Simulation summary

Task: estimate the r²SCAN result for RbZnPO4 (space group P21).
Answer: energy of formation -2.31 eV/atom

Q: What does HSE give for AgAlSiS<sub>4</sub> (space group I-4, No. 82)?
A: The energy of formation is -0.81 eV/atom.

Q: What does r²SCAN give for LiAc(CO<sub>3</sub>)<sub>2</sub> (space group C2/c, No. 15)?
A: The energy of formation is -2.37 eV/atom.

Q: What does r²SCAN give for LaPtGeSi (space group Cmcm, No. 63)?
A: The energy of formation is -1.11 eV/atom.

Task: estimate the GGA-PBEsol result for Rb<sub>4</sub>CuAgP<sub>2</sub> (space group Cm, No. 8).
Answer: energy of formation -0.29 eV/atom

Q: What does r²SCAN+rVV10 give for MgAs<sub>2</sub> (space group Pna2<sub>1</sub>, No. 33)?
A: The energy of formation is -0.37 eV/atom.

Task: estimate the r²SCAN result for W<sub>2</sub>NbSb (space group P4<sub>2</sub>/mmc, No. 131).
Answer: energy of formation 0.18 eV/atom

Q: What does r²SCAN give for CuZn2Ga (space group Fm-3m)?
A: The energy of formation is 0.11 eV/atom.

Task: estimate the r²SCAN result for Co<sub>4</sub>RuAl (space group C2/m, No. 12).
Answer: energy of formation -0.10 eV/atom

Q: What does r²SCAN+D3(BJ) give for Cu<sub>2</sub>PbS<sub>2</sub>Se (space group Imm2, No. 44) (remark: doubtful: it includes the strain energy of another functional's geometry)?
A: The energy of formation is -0.33 eV/atom.

Q: What does HSE06+D3 give for D03 Fe3Ga (space group Fm-3m)?
A: The energy of formation is -0.10 eV/atom.

Task: estimate the revTPSS result for monoclinic B<sub>2</sub>S<sub>3</sub> (space group P2<sub>1</sub>/c, No. 14) (remark: it relaxed far from the starting structure).
Answer: energy of formation -0.41 eV/atom
Experiment gives it a formation enthalpy of -252.3 kJ/mol (monoclinic, 298 K).